First-principles data

crystal; space group; functional; wavenumber of the lowest-lying optical phonon at the Brillouin zone centre (negative if imaginary) [cm-1]
Zr2Hf2CN; Cmmm; PET-OMAD-S (machine-learned potential); -138.5